Calculated properties

crystal; symmetry; case; functional; remark; result
Zr3RuB7; Cmcm; 99Ru Mössbauer spectrum; r2SCAN meta-GGA; -; "Ru IS vs. Ru metal -0.21 mm/s; quadrupolar coupling constant at the Ru nucleus -0.14 mm/s; electric field gradient Vzz at Ru -1.83 ×10²¹ V/m²; asymmetry parameter of the electric field gradient at Ru 0.28"
HgNaPO₄; #63; T/K = 300; r2SCAN meta-GGA; -; κL ∥ b (within one 100 nm grain) 1.0 W/mK
ZnCN₂ (zinc cyanamide); #122; -; r2SCAN meta-GGA; -; "centre wavenumber of the strongest Raman band 1345 cm^-1; integrated intensity of the strongest Raman line as a percentage of the total 56; scattering efficiency per unit path length and solid angle of the strongest Raman peak 210 ×10⁻⁹ per cm per sr; total Raman efficiency S_tot 380 ×10⁻⁹ per cm per sr; mean optical dielectric constant 3.47"
CaBa₂F₆; #71; Li-on-Ca substitution (Li_Ca), optimal growth conditions for forming the defect; r2SCAN with HSE06 band edges; further charges may be stable; "E_f(q = +1, EF = E_VBM) 1.13 eV; E_f(q = 0, EF = E_VBM) 0.97 eV; E_f(q = -1, EF = E_VBM) 3.64 eV"
BiLaSb; #63; -; r2SCAN+rVV10; -; "average La Bader charge 1.43 e; average Bi Bader charge -0.78 e; average Sb Bader charge -0.64 e"
Al₂Te₂Se; #44; -; r2SCAN+rVV10; -; "elastic stiffness constant C11 75.8 GPa; elastic stiffness constant C12 5.6 GPa; elastic stiffness constant C13 17.2 GPa; elastic stiffness constant C22 82.6 GPa; elastic stiffness constant C23 18.6 GPa; elastic stiffness constant C33 37.6 GPa"
TaVAl2; P4/mmm; -; r2SCAN meta-GGA; -; "reflectivity at 450 nm 49 %; reflectivity at 550 nm 54 %; reflectivity at 633 nm 60 %; reflectivity at 650 nm 62 %"
MnFeNiSn; F-43m; -; r2SCAN meta-GGA; -; "average Mn Bader charge 0.53 e; average Fe Bader charge -0.15 e; average Ni Bader charge -0.48 e; average Sn Bader charge 0.10 e"
Ni₂PtCo₃; -; (100) film, roughly 11 angstroms thick, using the ordered phase's crystallographic axes, outermost nickel atoms replaced by copper; BEEF-vdW; -; work function Φ 4.6 eV
GaZnPdRh; -; (110) film, roughly 8 Å in thickness, outermost Ga sites occupied by Cd; DFT (PBEsol); doubtful; density of electronic states g(E) within roughly 0.2 eV on either side of the Fermi level 0.452 states/eV per atom
MgIn₂Se₄ (magnesium indium selenide); #166; -; r2SCAN+rVV10; -; "shear modulus 15.6 GPa; tensile modulus 40.7 GPa; transverse contraction ratio 0.30; ρ_calc 4.98 g cm⁻³; bulk modulus (K) 33.0 GPa; universal anisotropy 1.0"
NdSBr; P21/c; -; r2SCAN+rVV10 shifted to the HSE06 gap; -; "n (λ = 589 nm, E nearly ⊥ bc) 2.24; index of refraction at 589 nm for light polarized 4° from the c-axis 2.37; n (E ∥ b, λ = 589 nm) 2.40"